Simulation summary

Task: estimate the PBEsol result for antifluorite Li2S (space group Fm-3m, #225) (ε_biax = +3% in the (110) plane, all other strains zero) (remark: doubtful).
Answer: avg. NN distance rNN 2.476 Å, d_min(Li–first shell) 2.476 Å and largest Li–ligand distance in the first coordination shell 2.516 Å